When NaCl-type ScSe is calculated with GGA-PBEsol, the unit cell volume is 157.7 Å³ and the number of atoms in the cell is 8.
We ran r2SCAN+rVV10 on monoclinic TlHgIF2 [#11] and found that its unit cell volume is 244.3 Å³ and its number of formula units Z is 2.
When tetragonal SrCaZn2Cl8 [#82] is calculated with r2SCAN+D3(BJ)-ATM, the unit cell volume is 576.7 Å³, the number of formula units Z is 2 and the volume per atom is 24.03 Å³.
When hexagonal Ta2Co3Si [#194] is calculated with MACE-MPA-0 (machine-learned potential), the unit cell volume is 153.3 Å³ and the number of formula units Z is 2.
We ran r²SCAN on tetragonal PmMg2Zn4 [#139] and found that its unit cell volume (14 atoms) is 260.4 Å³.
When monoclinic In2GaAs2Sb [#8] is calculated with r²SCAN, the unit cell volume is 342.3 Å³, the number of atoms in the cell is 12 and the volume per atom is 28.53 Å³.
When La2Ni5P5 [I4/mmm] is calculated with r²SCAN, the unit cell volume (Z = 4) is 768.5 Å³.
When tetragonal SrPdRuGe2 [#119] is calculated with r²SCAN, the unit cell volume (Z = 2) is 193.9 Å³.
We ran rev-vdW-DF2 on monoclinic Zr3TeSe5 [#8] and found that its unit cell volume (18 atoms) is 470.0 Å³.
When orthorhombic Mg2Cd3S2Te3 [#44] is calculated with HSE, the unit cell volume is 603.8 Å³ and the number of formula units Z is 2.
We ran PET-MAD-S 1.6 (machine-learned potential) on HfTa2Ge2 [P4/mbm] and found that its unit cell volume is 170.8 Å³ and its number of atoms in the cell is 10.
When orthorhombic K3PO4 [#62] is calculated with r²SCAN, the unit cell volume (Z = 4) is 512.3 Å³ and the volume per atom is 16.01 Å³.
We ran GGA-PBEsol on LaBiSc2O6 [Imm2] and found that its unit cell volume is 260.7 Å³ and its number of atoms in the cell is 20.
When orthorhombic FePb2 [#69] is calculated with HSE, the unit cell volume is 569.2 Å³, the number of atoms in the cell is 24 and the volume per atom is 23.72 Å³.
We ran GAM on Ba2SrMg2Sb4 [C2/m] and found that its unit cell volume (18 atoms) is 645.8 Å³.
When Ta2Nb3C2N3 [Amm2] is calculated with GGA-PBE, the unit cell volume (Z = 2) is 223.5 Å³.
When monoclinic SrLaCuGaO5 [#8] is calculated with r²SCAN, the unit cell volume is 487.8 Å³, the number of formula units Z is 4 and the volume per atom is 13.55 Å³.
We ran optB86b-vdW on Ruddlesden–Popper Sr3Ti2O7 [I4/mmm] and found that its unit cell volume (Z = 2) is 309.8 Å³.
We ran PBE+D3(BJ) on Sb2InGaSe4Te2 [Cm] and found that its unit cell volume is 526.7 Å³ and its number of formula units Z is 2.
When orthorhombic GeZrO4 [#31] is calculated with GGA-PBEsol, the unit cell volume (Z = 2) is 133.0 Å³.
When CoPtCu2 [Cmmm] is calculated with EAM (force field), the unit cell volume (8 atoms) is 94.86 Å³ and the volume per atom is 11.86 Å³.
When hexagonal TlVCl3 [#194] is calculated with GGA-PBE, the unit cell volume is 258.5 Å³ and the number of atoms in the cell is 10.
When Cu2GaAlSe4 [I-4] is calculated with r²SCAN, the unit cell volume is 347.4 Å³ and the number of atoms in the cell is 16.
When cubic Ba2TlVO6 [#225] is calculated with SCAN+rVV10, the unit cell volume is 554.8 Å³ and the number of atoms in the cell is 40.